DFT results

- orthorhombic Li2PdPtH2 in No. 47, pair: Pd Pt: PET-MAD, in a cluster expansion on structures that the potential relaxed and DFT didn't (remark: not scaled to DFT) antisite concentration at 1000 K from a DFT-scaled cluster expansion of a machine-learned potential 50 %, DFT-scaled ordering energy (ML potential cluster expansion) 1 meV atom⁻¹